{"formula": "orthorhombic Sc₄AgAl₃", "sg": "Pmmm", "xc": "SOGGA", "cell volume [Å³]": 151.8, "number of atoms in the cell": 8, "volume per atom [Å³]": 18.97}
{"formula": "cubic ZrV₃", "sg": "Fm-3m", "xc": "DFT (PBE)", "cell volume (Z = 4) [Å³]": 249.8}
{"formula": "monoclinic Rh₄CoNi₅", "sg": "C2/m", "xc": "DFT (PBEsol)", "cell volume (20 atoms) [Å³]": 235.5}
{"formula": "trigonal Pb₃S₂Te", "sg": "P-3m1", "xc": "DFT (PBEsol)", "cell volume [Å³]": 168.4, "number of formula units Z": 1, "volume per atom [Å³]": 28.06}